DFT results

With DFT-r2SCAN, we obtain for orthorhombic Cu2Ca2As3 [Cmcm, orthorhombic] a volume-specific absorption cross-section σ_abs/V of a small sphere in H₂O (400–700 nm) of 8.2 μm²/μm³ and a volume-specific absorption cross-section σ_abs/V of a small sphere in H₂O (700–1350 nm) of 13 μm²/μm³.
Calculations on tetragonal Ag2Pd5Mn [I4/mmm, tetragonal] with DFT-r2SCAN yield a volume-specific absorption cross-section σ_abs/V of a small sphere in H₂O (400–700 nm) of 17 μm²/μm³ and a volume-specific absorption cross-section σ_abs/V of a small sphere in H₂O (700–1350 nm) of 4.7 μm²/μm³.
With DFT-r2SCAN, we obtain for Pt2Ag5Au5 [C2/m] a volume-specific absorption cross-section σ_abs/V of a small sphere in H₂O (400–700 nm) of 24 μm²/μm³ and a volume-specific absorption cross-section σ_abs/V of a small sphere in H₂O (700–1350 nm) of 4.1 μm²/μm³.
With r2SCAN+rVV10, we obtain for monoclinic Cu2Se [C2/m, monoclinic] a volume-specific absorption cross-section σ_abs/V of a small sphere in H₂O (400–700 nm) of 15 μm²/μm³ and a volume-specific absorption cross-section σ_abs/V of a small sphere in H₂O (700–1350 nm) of 3.2 μm²/μm³.
With DFT-r2SCAN, we obtain for tetragonal Ag8Pd4Sr [I4/mmm, tetragonal] a volume-specific absorption cross-section σ_abs/V of a small sphere in H₂O (400–700 nm) of 26 μm²/μm³ and a volume-specific absorption cross-section σ_abs/V of a small sphere in H₂O (700–1350 nm) of 5.5 μm²/μm³.
With DFT-r2SCAN, we obtain for tetragonal AgCu4Sr2Ge3 [P-4m2, tetragonal] a volume-specific absorption cross-section σ_abs/V of a small sphere in H₂O (400–700 nm) of 27 μm²/μm³ and a volume-specific absorption cross-section σ_abs/V of a small sphere in H₂O (700–1350 nm) of 6.4 μm²/μm³.
Calculations on monoclinic GaIrSr [C2/m, monoclinic] with DFT-r2SCAN yield a volume-specific absorption cross-section σ_abs/V of a small sphere in H₂O (400–700 nm) of 16 μm²/μm³ and a volume-specific absorption cross-section σ_abs/V of a small sphere in H₂O (700–1350 nm) of 8.5 μm²/μm³.
Calculations on orthorhombic CuCaBaGeSi2 [Fmmm, orthorhombic] with DFT-r2SCAN yield a volume-specific absorption cross-section σ_abs/V of a small sphere in H₂O (400–700 nm) of 11 μm²/μm³ and a volume-specific absorption cross-section σ_abs/V of a small sphere in H₂O (700–1350 nm) of 4.7 μm²/μm³.